## Cu2Ag (I4/mmm)
EAM (force field) results
remark: doubtful: it relaxed to a cell whose proportions differ from the given one's by over 8%
relative energy E_rel (reference: P63/mmc structure): -184.4 meV atom⁻¹

## rock-salt mercury selenide
PET-MAD-S 1.6 (machine-learned potential) results
relative energy E_rel (reference: P63/mmc structure): 53.68 meV atom⁻¹